First-principles data

HSEsol predicts that Sn2Te5 (space group C2/m, #12) has a calculated minimum direct band gap of 0.95 eV, a calculated density of 6.11 g/cm3 and an energy above the lowest-energy combination of other phases of 73 meV atom⁻¹.
PBEsol+DMFT at 600 K with a fixed double counting gives NbAl12 (space group Im-3, #204) a minimum of the magnetic-ion character at the VBM and at the CBM (DMFT, 0 if gapless or if the gap is set by a wide band) of 0.00 %.
r2SCAN gives K3NaSn2O6 (space group C2/m, #12) an electron DOS effective mass of 0.38 mₑ, an effective conduction band density of states (300 K) of 5.8e+18 per cm³, an E_CB2 − E_CB1 of 3.33 eV, an effective mass (holes) of 5.3 mₑ, a density of states effective mass of holes of 8.3 mₑ and a N_V (300 K) of 6e+20 per cm³.
r²SCAN+rVV10 gives La2BiTe (space group I41/amd, #141) a K_0 of 57 GPa.
r²SCAN with spin–orbit coupling predicts that Ba2LuS3Br (space group P4/nmm, #129) has a magnitude of the valence-band spin splitting of 0.00 meV, a valence-band spin-splitting coefficient α of 0.00 eV Å, a magnitude of the conduction-band spin splitting of 0.00 meV and a conduction-band spin-splitting constant α of 0.00 eV Å.
r²SCAN+rVV10 predicts that a 2D slab of CaMgP2Se6 (space group R3, #146) (layer count 4) has a cleavage energy of 0.3 J m-2.
r²SCAN+rVV10 with HSE06 band edges predicts that ferroelectric orthorhombic HfO2(110)/rhombohedral MgTiO3(10-14) has a band offset VBM(HfO2) − VBM(MgTiO3) of 0.489 eV and a band offset CBM(HfO2) − CBM(MgTiO3) of 1.26 eV.
r2SCAN gives LaPt2Zn5 (space group Immm, #71) a La 5d orbital occupancy per atom of 2.5, a barycentre of the filled part of the La 5d band referenced to the Fermi energy of -2.48 eV, a La 4f orbital occupancy per atom of 0.2, a barycentre of the filled part of the La 4f band referenced to the Fermi energy of -1.94 eV, a Pt 5d orbital occupancy per atom of 9.3 and a barycentre of the filled part of the Pt 5d band referenced to the Fermi energy of -3.48 eV.
r²SCAN+rVV10 shifted to the HSE06 gap predicts that C10H14Cl2N2O2Pd (space group P-1) has a threshold energy for direct absorption of 1 per micrometer of 4.70 eV, a calculated absorption threshold measured from the band-gap energy of 0.71 eV, a threshold energy for direct absorption of 10 per micrometer of 5.02 eV, an α_direct at λ = 589 nm of 0.00 per μm and a η_max of an ideal 0.5 μm thick solar cell (direct transitions only) of 0.0 %.
r²SCAN+rVV10 predicts that Fr2TlBr4 (space group I4/mmm, #139) has a zz component of the Fr electric-field-gradient tensor in its principal axis system of -3.26 ×10²¹ V/m², a η of the EFG at Fr of 0.00, a zz component of the Tl electric-field-gradient tensor in its principal axis system of 3.62 ×10²¹ V/m² and a η of the EFG at Tl of 0.00.
PBEsol predicts that defect stannite ZnGa2Se4 (space group I-42m) has a mean atomic volume of 23 Å³ per atom.
r2SCAN gives FeNi5 (space group Cmmm, #65) a lightness in the CIE L*a*b* color space of 86, a CIELAB red-green coordinate a* of 0.00, a colour coordinate b* of 0.00 and a CIE 1976 a,b chroma of 1.
r²SCAN+rVV10 gives SiTe (space group R3m, #160) a calculated density of 5.20 g/cm3, an energy above the lowest-energy combination of other phases of 317 meV atom⁻¹, a cohesive energy of 3.41 eV per atom and a density of states at the Fermi energy of 0.03 per eV per atom.
Measurements on Nb2GaC (P63/mmc) find a density of 7.73 g/cm³. r2SCAN gives MAX-phase Nb2GaC a shear modulus of 112 GPa, a Young's modulus (Y) of 280 GPa, a Poisson's ratio of 0.25, a calculated density of 7.69 g/cm3, a bulk modulus under hydrostatic loading of 188 GPa and a Ranganathan–Ostoja-Starzewski anisotropy index of 0.36.
In experiments on SrRuO3 (Pnma), the thermal conductivity is 5.97 W/(m K) (perovskite). Boltzmann equation in PET-OMat, on a structure that the potential relaxed and DFT didn't gives SrRuO3 (space group Pnma) (temperature: 300) (remark: without scattering by electrons or spins) a κ_lat along the b axis at 300 K from the phonon Boltzmann equation with a machine-learned potential of 3.44 W/mK and a c-axis phonon thermal conductivity κ_ph at T = 300 K (Boltzmann transport equation, MLFF) of 3.86 W/mK.
r2SCAN gives Cu2CoSiS4 (space group I-42m) (remark: not the ground state) a formation enthalpy of -0.6 eV per atom.